First-principles data

PBEsol+DMFT gives MoZr5Si4 [P4/m, #83] a Sommerfeld coefficient of 10.09 mJ/(mol K²).
PBEsol+DMFT predicts that V6CuTeSe [P-6] has a Sommerfeld coefficient of 24.696 mJ/(mol K²).
r2SCAN predicts that Sn4Ga5 [I4/mmm, #139] has an E_above_hull of 216 meV per atom, a cohesive energy of the solid of 2.81 eV/atom, a density of states at the Fermi energy of 0.40 per eV per atom, a γ_band of 8.55 mJ/(mol K²), a ρ of 6.80 g/cm³ and a SOC-corrected formation energy of 0.219 eV/atom.
PBEsol+DMFT gives Co4ScMg [F-43m, #216] a Sommerfeld coefficient of 58.962 mJ/(mol K²).
r2SCAN+rVV10 predicts that Mg2Sn2Bi [P21/m] has an E_above_hull of 143 meV per atom, a cohesive energy of the solid of 2.67 eV/atom, a density of states at the Fermi energy of 0.39 per eV per atom, a γ_band of 4.60 mJ/(mol K²), a ρ of 6.27 g/cm³ and a SOC-corrected formation energy of -0.044 eV/atom.
PBEsol+DMFT predicts that ordered Ta0.5Nb0.5Zn2Tl [P4/mmm, #123] (periodic 2/2 multilayer) has a Sommerfeld coefficient of 3.008 mJ/(mol K²).
r2SCAN predicts that Al6Ag5 [C2/m, #12] has an E_above_hull of 28 meV per atom, a cohesive energy of the solid of 3.27 eV/atom, a density of states at the Fermi energy of 0.29 per eV per atom, a γ_band of 7.5 mJ/(mol K²) and a ρ of 6.44 g/cm³.
PBEsol+DMFT predicts that Ru3CuPtNi7 [Pmmm] has a Sommerfeld coefficient of 78.67 mJ/(mol K²).